compound & symmetry & method & highest electromechanical coupling k² in the thickness-shear mode [%] & largest effective transverse piezoelectric coefficient of a clamped film [C/m²] & energy harvesting figure of merit in the optimum orientation [GPa] \\
\hline
lanthanum vanadium nitride (LaVN$_{3}$) & P1, #1 & DFT-r2SCAN & 20.9 & 2.09 & 13.9 \\